Ba$_{2}$LaNb$_{0.75}$Bi$_{0.25}$O$_{6}$ in C2/m, No. 12, random mixed crystal
functional: HSE06
calculated band gap with spin-orbit coupling: 4.07 eV

V$_{2}$MoPt in P4/mmm, No. 123
functional: r2SCAN
calculated band gap with spin-orbit coupling: 0.00 eV

Fr$_{2}$Au$_{2}$Tl in C2/c, No. 15
functional: r2SCAN
calculated band gap with spin-orbit coupling: 0.00 eV

La5RuTe2 in Pbam
functional: r2SCAN+rVV10
calculated band gap with spin-orbit coupling: 0.00 eV

PtAuZn$_{4}$ in C2/m, No. 12
functional: r2SCAN
calculated band gap with spin-orbit coupling: 0.00 eV

MnSn$_{5}$Br$_{12}$ in C2/m, No. 12
functional: HSE06
calculated band gap with spin-orbit coupling: 2.86 eV

BaSrMgSn in F-43m
functional: HSE06
calculated band gap with spin-orbit coupling: 0.00 eV

Hf$_{2}$Ni$_{2}$Rh$_{4}$C in I4/mmm, No. 139
functional: HSE06
calculated band gap with spin-orbit coupling: 0.00 eV